At the PET-OMat-S (machine-learned potential) level, Ni2FeTaO6 (space group #146) shows a G_Hill of 80.08 GPa, an E_Hill of 209.2 GPa, an elastic stiffness c11 of 298.6 GPa, an elastic stiffness c12 of 132.4 GPa, an elastic stiffness c13 of 123.5 GPa and an elastic stiffness c33 of 266.9 GPa.
According to DFT-PBEsol, NaZnTeH (space group #166) has a G_Hill of 16.58 GPa, an E_Hill of 41.55 GPa, an elastic stiffness c11 of 64.62 GPa, an elastic stiffness c12 of 21.17 GPa and an elastic stiffness c13 of 15.50 GPa.
At the PET-OMAD-S (machine-learned potential) level, Hf5NbAl2C4 (space group #156) shows a G_Hill of 108.3 GPa, an E_Hill of 262.6 GPa, an elastic stiffness c11 of 302.9 GPa, an elastic stiffness c12 of 83.29 GPa, an elastic stiffness c13 of 85.37 GPa and an elastic stiffness c33 of 259.1 GPa.
According to MACE-MPA-0 (machine-learned potential), Mg2SbAsO6 (space group #63) has a G_Hill of 35.66 GPa, an E_Hill of 92.80 GPa, a maximum phonon frequency at Γ (simulation cell) of 904.2 cm-1, a Poisson's ratio (Hill) of 0.301, a vL (polycrystal) of 5.470 km/s and a transverse elastic wave velocity in the polycrystal of 2.917 km/s.
According to rVV10, Ge2Bi2TeSe5 (space group #8) has a G_Hill of 13.13 GPa, an E_Hill of 34.10 GPa, a maximum phonon frequency at Γ (simulation cell) of 289.4 cm-1, a mixing enthalpy with respect to P-31m GeBiTe3 and P-31m GeBiSe3 of 2.609 meV/atom and a Poisson's ratio (Hill) of 0.298.
According to PET-OMAD-S (machine-learned potential), ordered W0.75Mo0.25N (space group #42) has a G_Hill of 114.7 GPa, an E_Hill of 310.3 GPa, a maximum phonon frequency at Γ (simulation cell) of 530.0 cm-1, a configurational energy (Imm2 ordering taken as zero) of 1.225 meV/atom, a Poisson's ratio (Hill) of 0.352 and a vL (polycrystal) of 5.887 km/s.
According to SevenNet-0 (machine-learned potential), Sr2Ag2SeTeF2 (space group #8) has a G_Hill of 15.58 GPa, an E_Hill of 42.14 GPa, a maximum phonon frequency at Γ (simulation cell) of 270.6 cm-1, a configurational energy (P4mm ordering taken as zero) of 3.151 meV/atom, a Poisson's ratio (Hill) of 0.352 and a vL (polycrystal) of 3.377 km/s.
At the DFT-PBEsol level, antiperovskite Y3TlC (space group #221) shows a G_Hill of 68.79 GPa, an E_Hill of 162.3 GPa, an elastic stiffness c11 of 186.2 GPa, an elastic stiffness c12 of 33.70 GPa, an elastic stiffness c44 of 64.23 GPa and a Poisson's ratio (Hill) of 0.180.
At the r²SCAN+D3(BJ) level, C34H24S2 (space group #15) shows a G_Hill of 4.77 GPa, an E_Hill of 12.79 GPa and a Poisson's ratio (Hill) of 0.340.
According to GFN1-xTB (tight binding), In3AlNP3 (space group #38) has a G_Hill of 22.00 GPa, an E_Hill of 58.30 GPa, a Poisson's ratio (Hill) of 0.325, a HV (empirical estimate) of 3.322 GPa, a vL (polycrystal) of 4.389 km/s and a transverse elastic wave velocity in the polycrystal of 2.233 km/s.
At the PET-OMat-S (machine-learned potential) level, TiNb2Mo3 (space group #65) shows a G_Hill of 45.27 GPa, an E_Hill of 126.0 GPa, a Poisson's ratio (Hill) of 0.392, a vL (polycrystal) of 5.422 km/s, a transverse elastic wave velocity in the polycrystal of 2.283 km/s and a Debye temperature from elastic constants of 301.2 K.
At the DFT-PBEsol level, Au2AlGaSSe3 (space group #1) shows a G_Hill of 15.50 GPa, an E_Hill of 42.02 GPa, a maximum phonon frequency at Γ (simulation cell) of 374.4 cm-1, a mixing enthalpy with respect to C2 Au2Ga2SSe3 and C2 Au2Al2SSe3 of 1.175 meV/atom, a Poisson's ratio (Hill) of 0.355 and a vL (polycrystal) of 3.152 km/s.